DFT results

crystal; symmetry; method; remark; result
Hf₂CdC; R-3m; DFT-HSE06; -; "unit cell volume (hexagonal axes) 211.3 Å³; number of atoms in the cell 12; volume per atom 17.61 Å³"
CdHgZn₄Se₂Te₄; P2; Stillinger-Weber (force field); doubtful: it relaxed to a cell whose proportions differ from the given one's by over 8%; unit cell volume (12 atoms) 317.2 Å³
Mg2Cd2Se3Te; P3m1; SevenNet-0 (machine-learned potential); -; "unit cell volume 241.2 Å³; number of formula units Z 1"
RbKBi2O6; P4/mmm; DFT-r2SCAN; -; "unit cell volume 150.3 Å³; number of atoms in the cell 10"
Be₃MgS₂Se₂; R3m; DFT-r2SCAN; -; unit cell volume (hexagonal axes, 24 atoms) 426.5 Å³
InAlSb₂; R3m; r2SCAN+rVV10; -; "unit cell volume (hexagonal axes) 381.7 Å³; number of formula units Z 3; volume per atom 31.81 Å³"
Zn₅S₂Se₂Te; R3m; r2SCAN+D3(BJ); -; "unit cell volume (hexagonal axes) 665.1 Å³; number of formula units Z 3; volume per atom 22.17 Å³"
Hf₂MoIn; P4/mmm; optB86b-vdW; -; unit cell volume (4 atoms) 78.90 Å³